Calculated properties

According to r2SCAN+rVV10, monolayer PbI2 on Pd(111) (remark: the sheet didn't stay whole) has an unrelaxed work of separation W_sep of 1.182 J m⁻², a height of the monolayer above the substrate surface of 2.442 Å, a WF of the contact of 5.319 eV and a shift of the vacuum level caused by the 2D overlayer of -0.524 eV.
At the SevenNet-0 (machine-learned potential) level, Cd4ZnSe4Te (No. 5) shows a volume of 29.7 Å³/atom.
According to r2SCAN+rVV10, CoRhTe4 (No. 10) has an absorptive part of the interband relative permittivity at 3 eV of 11 and an absorptive part of the interband relative permittivity at 5 eV of 6.3.
According to r2SCAN+rVV10, HgSiAsH (No. 156) has a directionally averaged hole effective mass (harmonic mean) of 0.618 m₀.
According to r2SCAN+rVV10, MnPS4 (No. 12) (evaluated at temperature T = 300 K) (remark: metallic, and in good metals electrons carry most of the heat; the lattice part leaves out scattering by electrons, so may be too high) has a single-grain lattice thermal conductivity κl (a axis, 100 nm grain) of 4.8 W/m·K, a lattice contribution to the thermal conductivity along b within one grain of size 100 nm of 17 W/m·K and an intragrain lattice thermal conductivity along c for a grain size of 100 nm of 21 W/m·K.
At the r²SCAN level, Ti5Bi4 (No. 87) shows an EFG Vzz (Bi) of -26.7 ×10²¹ V/m², an electric field gradient asymmetry η at the bismuth nucleus of 0.36, an absolute value of the nuclear quadrupole coupling constant of bismuth of 273 MHz and a highest Bi NQR frequency of 44.9 MHz.
According to r2SCAN+rVV10, CuAlCr4Te8 (No. 216) has an absolute value of the nuclear quadrupole coupling constant of aluminum of 0.022 MHz, a highest Al NQR frequency of 0.007 MHz, an EFG Vzz (Cr) of -0.76 ×10²¹ V/m², an electric field gradient asymmetry η at the chromium nucleus of 0.21, an absolute value of the nuclear quadrupole coupling constant of chromium of 2.75 MHz and a highest Cr NQR frequency of 1.39 MHz.
At the r²SCAN level, Ba4MnNb3O12 (No. 229) shows a largest atomic magnetic moment of 4.13 Bohr magnetons, a magnetization of 0.17 T, a spin polarization ratio at the Fermi energy (absolute value) of 100 % and an energetic preference for ferromagnetism over the lowest-lying alternative ordering of 18 meV per magnetic atom.